crystal; space group; theory; remark; result
Ga3NbCr4; I4/mmm, tetragonal; PBEsol; -; "unit cell volume 217.6 Å³; number of formula units Z 2; volume per atom 13.60 Å³"
Zn3CaRb4F12; Im-3m, cubic; r2SCAN; -; unit cell volume (Z = 2) 588.4 Å³
AlTi2C MAX phase; P63/mmc, hexagonal; HSE03; -; "conventional cell volume 109.7 Å³; number of formula units Z 2"
SnPbSeS; Pmm2, orthorhombic; r2SCAN; -; conventional cell volume (Z = 2) 219.3 Å³
Ca2Sr2NaB3N6; Fmmm, orthorhombic; r2SCAN; -; "conventional cell volume 798.3 Å³; number of formula units Z 4"
face-centered cubic Sn; -; GFN1-xTB (tight binding); -; "unit cell volume (4 atoms) 80.63 Å³; volume per atom 20.16 Å³"
Ru4Zr3Sc; Pmmm, orthorhombic; r2SCAN; -; "unit cell volume 136.6 Å³; number of atoms in the cell 8"
YLuCl6; C2; PBE+D3(BJ); -; "unit cell volume 471.9 Å³; number of atoms in the cell 16; volume per atom 29.49 Å³"
AlGaPSb; I212121, orthorhombic; r2SCAN+SOC; -; volume of the conventional unit cell (16 atoms) 391.8 Å³
InNbTi2; Cmmm, orthorhombic; r2SCAN+D3(BJ); -; "volume of the unit cell 143.4 Å³; number of formula units Z 2; volume per atom 17.92 Å³"
TaPt; P4/mmm; EAM (force field); doubtful: it relaxed to a cell whose proportions differ from the given one's by over 8%; cell volume (Z = 1) 33.16 Å³
La6Te2SI6; P-31m, trigonal; r2SCAN+rVV10; -; "unit cell volume 559.5 Å³; number of formula units Z 1"